DFT results

When Ga3AlAs3Sb in Amm2 is calculated with MACE-MPA-0 (machine-learned potential), the cell volume V is 399.9 Å³ and the number of formula units Z is 2.
We ran r2SCAN meta-GGA on hexagonal BFe4Y in P6/mmm, No. 191 and found that its cell volume V is 157.4 Å³, its number of formula units Z is 2 and its volume per atom is 13.12 Å³.
We ran r2SCAN meta-GGA on rhombohedral HgS2Zn in R3m, No. 160 and found that its cell volume V (hexagonal axes) is 271.2 Å³ and its number of formula units Z is 3.
When monoclinic As2O2Se3Sr2 in C2/m, No. 12 is calculated with GGA-PBEsol, the cell volume V is 387.3 Å³, the number of atoms in the cell is 18 and the volume per atom is 21.51 Å³.
When Sr3Hg8Tl3Te2 in R-3m is calculated with r2SCAN+rVV10, the cell volume V (hexagonal axes, Z = 3) is 1414 Å³.
We ran PET-OMat-S (machine-learned potential) on orthorhombic BiGeSe2Y4 in Imma, No. 74 and found that its cell volume V is 850.1 Å³, its number of formula units Z is 4 and its volume per atom is 26.57 Å³.
We ran r2SCAN meta-GGA on Na2GeS3 in P21/c and found that its cell volume V (24 atoms) is 560.6 Å³.
We ran PET-MAD-S 1.6+D3(BJ) (machine-learned potential) on triclinic Po3S5Se in P1, No. 1 and found that its cell volume V is 246.1 Å³, its number of atoms in the cell is 9 and its volume per atom is 27.34 Å³.